Sr₃Y(BO₃)₃ (space group #148) by r2SCAN => electron Frohlich coupling 3.03, electron polaron binding 170 meV, electron polaron mass 1.1 m_e, hole Frohlich coupling 11.7, mean longitudinal polar phonon 53 meV
Fe₂SeS₃ (space group #6), temperature: 300 K by r2SCAN => lattice thermal conductivity (a) 24 W/(m K), lattice thermal conductivity (b) 38 W/(m K), lattice thermal conductivity (c) 23 W/(m K)
LaIBr (space group #11) by SCAN+rVV10 => density of states within about 0.4 eV of the Fermi level 0.629 states/eV per atom
wurtzite-stannite Cu2HgGeS4 (space group Pmn21), N on S's site, site 2a at 0 0.71 0.65 by DD-RSH-CAM => transition level above valence band (0/-1) 1.09 eV, transition level below conduction band (0/-1) 0.50 eV